compound & symmetry & case & theory & remark & result & lab value \\
\hline
Sr$_2$IBr$_3$ & R$\bar{3}$m & - & r²SCAN+rVV10 shifted to the HSE06 gap & - & RI (long-wavelength limit) 1.77; optical dielectric constant 3.15; index of refraction n for 589 nm light 1.81; long-wavelength refractive-index anisotropy 0.021; 589 nm birefringence 0.021; Abbe number 31 & - \\
RhYO$_3$ & Cmcm & - & r2SCAN & - & elastic constant C$_{44}$ 93.2 GPa; elastic constant C$_{55}$ 61.6 GPa; elastic constant C$_{66}$ 130 GPa & - \\
AgLa$_2$Si$_3$ & P$\bar{6}$m2 & - & PET-OMat-S (machine-learned potential) & - & elastic constant C$_{44}$ 49.51 GPa; Poisson's ratio (Voigt–Reuss–Hill average) 0.287; longitudinal sound velocity v$_l$ (polycrystalline) 4.703 km s⁻¹; transverse elastic wave velocity in the polycrystal 2.571 km s⁻¹; θ$_D$ from the mean sound velocity 301.4 K & - \\
GaMnLaO$_5$ & Pbam & - & r²SCAN+U & - & nearest-neighbour bond length d(Mn–O) 1.91 Å; nearest-neighbour bond length d(Ga–O) 1.92 Å; nearest-neighbour bond length d(La–O) 2.42 Å & - \\
CuZnP2O7 & P-1 & - & r²SCAN+U & - & T$_{ord}$ (mean field) 23 K; Weiss temperature -23 K; width of the magnon spectrum 12 meV; maximum magnon propagation speed 8.5 km s⁻¹; slowest magnon speed 0.08 km s⁻¹ & - \\
SrTb2S4 & Pnma & - & HSE06 & 4f levels left out & computed smallest direct band-gap energy E$_g$,dir 2.61 eV; computed band gap with SOC 2.59 eV & band gap 2.88 eV (orthorhombic) \\
GaHf$_4$GeC$_2$(11$\bar{2}$0) surface & P$\bar{6}$m2 & 8.2 Å slab & PBEsol & - & DOS near E$_F$ (about ±0.2 eV) 0.598 states/eV per atom & - \\
MnGeS$_4$ & C2/m & - & r²SCAN+rVV10 and PBEsol+U & - & ε(0) 20.9 & - \\
Ti4PtPd & P4/mmm & - & AM05 & - & frequency of the lowest Γ-point optical mode (negative values denote imaginary frequencies) 94.07 1/cm & - \\
α-Mg$_3$Sb$_2$ & - & - & AMSET without the carriers' screening of phonons (r²SCAN's bands fitted to HSE06's, with spin-orbit coupling) & - & μ$_n$ at 300 K from AMSET 201 cm² V⁻¹ s⁻¹; AMSET-calculated power factor (PF) at 300 K, maximised over electron concentration 21.9 μW/(cm K²); AMSET thermopower at n = 10¹⁹ cm⁻³ and T = 300 K -249 μV K⁻¹; peak n-type ZT at 300 K with an assumed lattice thermal conductivity 0.44; AMSET electron mobility along the second-best axis at 300 K 199 cm² V⁻¹ s⁻¹; polar optical phonon scattering rate of electrons in the pure crystal at 300 K 40.5 per ps & electron mobility 20 cm²/(V s) (298 K) \\
Pt$_2$ZrMg & Fm$\bar{3}$m & - & r2SCAN & - & bare intraband plasma frequency ħω_p 6.60 eV; lowest-energy plasmon 12.21 eV; −ε′/ε″ (633 nm) 0.64; α$_s$ (opaque sample) 34 %; daylight transmittance of a 10 nm film 50 %; mean imaginary part of the interband dielectric function from 800 to 2500 nm 25 & - \\
inverse spinel Al$_2$NiO$_4$ & P4$_1$22 & - & r²SCAN+U and HSE06 & - & optical dielectric constant 3.35; ionic dielectric constant 4.89; index of refraction 1.83; refractive index anisotropy (Δn) 0.000; reflectance R (hν < E$_g$) 0.086; electronic polarizability 6.81 Å³ per formula unit & Al2NiO4 (Fd-3m): refractive index 1.875 (at 589 nm) \\